DFT results

With r2SCAN, we obtain for Al1 Mn1 Rh2 in P4/mmm a Rh–Al nearest-neighbor distance of 2.60 Å and a Rh–Mn nearest-neighbor distance of 2.60 Å. Calculations on Ti5Si2C3 MAX phase with r2SCAN yield a Ti–C nearest-neighbor distance of 2.09 Å and a Ti–Si nearest-neighbor distance of 2.69 Å. With r2SCAN+rVV10, we obtain for Br6 Hg1 Sr1 U1 in P-31c a U–Br nearest-neighbor distance of 2.79 Å, a Sr–Br nearest-neighbor distance of 3.05 Å and a Hg–Br nearest-neighbor distance of 3.48 Å. With r2SCAN+rVV10, we obtain for YO(NO3) in Pcca a N–O nearest-neighbor distance of 1.19 Å and an Y–O nearest-neighbor distance of 2.20 Å. With r2SCAN, we obtain for La6 Rh1 Ru2 in C2/m a La–Ru nearest-neighbor distance of 2.74 Å and a La–Rh nearest-neighbor distance of 2.88 Å. With r2SCAN, we obtain for Ca8 Cu1 Mg2 in C2/m a Ca–Cu nearest-neighbor distance of 2.88 Å and a Ca–Mg nearest-neighbor distance of 3.37 Å. Calculations on Fe1 Ga1 Ir1 Nb1 in F-43m with r2SCAN yield a Fe–Ga nearest-neighbor distance of 2.66 Å, an Ir–Ga nearest-neighbor distance of 2.66 Å and a Nb–Fe nearest-neighbor distance of 2.66 Å. With r2SCAN+rVV10, we obtain for C15H12N6O3Zn in P-1 an O–H nearest-neighbor distance of 0.98 Å, a C–H nearest-neighbor distance of 1.09 Å, a C–N nearest-neighbor distance of 1.16 Å, a NN C–C separation of 1.38 Å, a Zn–N nearest-neighbor distance of 2.08 Å and a Zn–O nearest-neighbor distance of 2.09 Å.